Ca2Pt3ZnAl4 [P-4m2] / r2SCAN meta-GGA / single-crystal elastic constant C11 129 GPa / single-crystal elastic constant C12 70.9 GPa / single-crystal elastic constant C13 96.7 GPa / single-crystal elastic constant C33 147 GPa / single-crystal elastic constant C44 29.8 GPa / single-crystal elastic constant C66 29.5 GPa
hexagonal ZnMoN$_2$ [P6$_3$/mmc] / DFT (PBEsol) / bulk modulus 277 GPa
Na2KPS4 [I-42m] / DFT (PBEsol) / static dielectric constant 8.3
CuPtAsSe2 [Cmc21] / r2SCAN meta-GGA / copper 3d density of states at the Fermi energy per eV per copper atom 0.062 / platinum 5d density of states at the Fermi energy per eV per platinum atom 0.11 / arsenic 4s density of states at the Fermi energy per eV per arsenic atom 0.032 / arsenic 4p density of states at the Fermi energy per eV per arsenic atom 0.045 / selenium 4p density of states at the Fermi energy per eV per selenium atom 0.098
Cu2CdGeSeS3 [Cm] / r2SCAN meta-GGA / ratio of bulk modulus to shear modulus 2.59 / longitudinal sound velocity v$_L$ 4.76 km s⁻¹ / transverse elastic wave velocity v$_t$ 2.40 km s⁻¹ / Debye velocity 2.69 km s⁻¹ / Debye temperature 293 K / κ$_{min}$ 0.71 W m⁻¹ K⁻¹
monoclinic Rb$_2$CuHgBr$_6$ [P2$_1$/c] / r²SCAN+U+rVV10 / number of electrons in occupied 4p states per Br atom 5.6 / band center ε_4p − E$_{VBM}$ of occupied Br states -1.75 eV
orthorhombic mercuric bromide (HgBr$_2$) [Cmc2$_1$] / r²SCAN+rVV10 / hole effective mass along the c axis 1.4 mₑ / effective mass of holes in the b direction 2.0 mₑ / m$_h$* (∥ a) 2.7 mₑ
SnSbO4 [Cmmm] / r2SCAN meta-GGA / E above hull 118 meV per atom / E$_{coh}$ per atom 4.43 eV per atom / volumetric mass density 6.60 g/cm³ / E$_{form}$ (SOC) -1.554 eV per atom